orthorhombic chromium protactinium oxide CrPaO<sub>5</sub> (Pbcm, no. 57)
functional: r²SCAN
heat of formation: -2.88 eV atom⁻¹